DFT results

TiZr2Ag (space group Cmmm) | PBEsol | volume of the conventional unit cell 154.9 Å³ | number of formula units Z 2
CrWF6 (space group R-3, #148) | PBEsol | volume of the conventional unit cell (hexagonal axes, Z = 3) 317.9 Å³